Simulation summary

## P63/mmc tantalum disulfide (0001)/Fm-3m chromium nitride (100) interface
r2SCAN+rVV10 results
shortest nearest-neighbour distance across the interface: 2.44 Å
interface dipole: 2.07 eV

## CsK2Br3 (Immm), (010) surface plane, d_slab = 13.7 Å
r2SCAN+D4 results
surface energy σ: 0.12 J/m2

## Ba2Ga3Sn (Pmm2)
r2SCAN results
interband ε_2 at 3 eV: 14
interband ε_2 at 5 eV: 8.2

## Ba2Ca3Si2N6 (P-1)
an estimate of Ce³⁺'s light (r2SCAN+U ΔSCF and a learned potential's force constants) results
estimated Stokes shift for trivalent cerium: 0.31 eV
predicted full width at half maximum of each of the two Ce³⁺ emission sub-bands at 300 K: 232 meV

## LaNi2Cu3 (P6/mmm)
r2SCAN results
Re ε_r at 633 nm wavelength: -7.0
absorptive part ε_2 of the complex permittivity for 633 nm light: 19

## KLu2NbO6 (R3)
HSE03+SOC results
elastic stiffness constant C33: 182.0 GPa
elastic stiffness constant C44: 48.91 GPa
Poisson's ratio from the Hill-averaged bulk and shear moduli: 0.305
longitudinal sound velocity v_l (polycrystalline): 5.414 km/s
v_t (polycrystal): 2.865 km/s
θ_D from the mean sound velocity: 394.4 K

## C12H18N4O6U (P-1)
r2SCAN + spin-orbit coupling results
valence-band spin-splitting energy: 0.00 meV
α (VB spin splitting): 0.00 eV Å
SOC-induced conduction-band spin splitting: 0.00 meV
linear spin-splitting coefficient of the conduction band: 0.00 eV Å

## Pb2TiO(SeO3)2ClF (P21)
r2SCAN results
ν of the strongest IR band: 534 cm^-1
integrated IR intensity (strongest peak): 1323 km/mol
total intensity of the IR-active modes: 12561 km/mol
highest LO frequency of the IR-active modes: 892 cm^-1

## SrLaAgSi3 (Fmmm)
r2SCAN results
smallest silicon–silicon separation d_min: 2.38 Å
Ag–Si nearest-neighbor distance: 2.47 Å
Sr–Si nearest-neighbor distance: 3.28 Å
La–Si nearest-neighbor distance: 3.32 Å

## YRh2B2 (Fddd)
r2SCAN results
remark: metallic, and in good metals electrons carry most of the heat
B/G ratio: 4.06
speed of longitudinal sound waves: 5.77 km/s
shear wave velocity: 2.48 km/s
average sound velocity: 2.81 km/s
Debye temperature (Θ_D): 345 K
minimum lattice thermal conductivity: 1.0 W/(m·K)

## RuP3O9 (P21/c)
HSE06 results
calculated minimum direct band gap: 2.43 eV

## non-crystalline In–Ge–Te–Se (18 at.% In, 23 at.% Ge, 7 at.% Te and 52 at.% Se)
r2SCAN with HSE06's shift results
remark: a learned potential made the glass; this method failed a lab check: Tauc gap, between like materials
calculated E_g (Tauc): 1.139 eV

## BaMgSn (P4/nmm)
r2SCAN results
R(450 nm): 46 %
R(550 nm): 51 %
R(633 nm): 53 %
R(650 nm): 52 %

## GdCr4C4 (I4/m)
PBEsol results
mean density of states in a window of roughly ±0.2 eV centred on E_F: 0.853 states/eV per atom
spin polarisation near the Fermi level: -3.67 %
maximum site-projected spin moment: 6.740 Bohr magnetons

## BaAu2InGe (P4/nmm)
r2SCAN results
average Bader charge of Ba: 1.32 e
average Bader charge of Au: -0.88 e
average Bader charge of In: 0.35 e
average Bader charge of Ge: 0.09 e

## C12H11N3O5 (P21)
r2SCAN+rVV10 results
conduction-band effective mass: 18.00 mₑ